Simulation summary

monoclinic CeTaO4; DFT (r2SCAN); volume of the unit cell: 322.6 Å³; number of atoms in the cell: 24
intermetallic IrCu11 (P-62m, hexagonal); PET-OMat-S (machine-learned potential); volume of the unit cell (Z = 1): 145.7 Å³; volume per atom: 12.14 Å³
Ga3 Sb1 Te3 (R3m, rhombohedral); r2SCAN+rVV10; volume of the unit cell (hexagonal axes, 21 atoms): 631.7 Å³
Ga1 O6 Sb1 Ti1 (P2_1/c, monoclinic); r2SCAN+rVV10; volume of the unit cell: 381.6 Å³; number of formula units Z: 4
intermetallic Fe2Pd5Au2 (C2/m, monoclinic); DFT (r2SCAN); volume of the unit cell: 270.5 Å³; number of atoms in the cell: 18
Sc6IrSb2 (P-62m); r2SCAN+rVV10; volume of the unit cell (Z = 1): 199.5 Å³
cesium nickel selenide (Cs2Ni3Se4) (Fmmm, orthorhombic); DFT (PBE); volume of the unit cell: 1027 Å³; number of formula units Z: 4
TlCdF3 fluoroperovskite (Pm-3m, cubic); DFT (PBE); volume of the unit cell: 90.45 Å³; number of atoms in the cell: 5
C4 N1 Ti1 Zr4 (Imm2, orthorhombic); DFT (PBEsol); volume of the unit cell: 240.0 Å³; number of formula units Z: 2; volume per atom: 12.00 Å³
magnesium zinc chloride (Mg2ZnCl6) (C2/m, monoclinic); PET-OMat-S+D3(BJ) (machine-learned potential); volume of the unit cell: 392.1 Å³; number of formula units Z: 2
Ba1 Mn1 P2 S8 (P-3, trigonal); DFT (r2SCAN); volume of the unit cell (12 atoms): 259.5 Å³; volume per atom: 21.62 Å³
FeTe2O5Br (P21/c); r2SCAN+D4; volume of the unit cell: 1202 Å³; number of atoms in the cell: 72
NiPtAu2Ag4 (Pm); DFT (PBEsol); volume of the unit cell: 125.6 Å³; number of formula units Z: 1; volume per atom: 15.69 Å³
HfZr3Si8 (Cm); PET-OMAD-S (machine-learned potential); volume of the unit cell: 388.9 Å³; number of atoms in the cell: 24
Na2VO3 (Pnma); r2SCAN+rVV10; volume of the unit cell (Z = 4): 286.6 Å³
Y2MgGe2 (P4/mbm); DFT (PBE); volume of the unit cell: 225.5 Å³; number of atoms in the cell: 10